Crystal	Space group	Theory	Shortest Sc–O bond length [angstrom]	Shortest Y–O bond length [angstrom]	Shortest Y–Au bond length [angstrom]
YSc2AuO	P4/mmm, No. 123	r2SCAN meta-GGA	2.19	2.33	3.10